First-principles data

| Compound | Space group | System | Method | ΔE relative to P42/mnm [meV/atom] |
|---|---|---|---|---|
| carbon dioxide (CO2) | P4_2/mnm, No. 136 | started as P41212 | SCAN+rVV10 | -0.03 |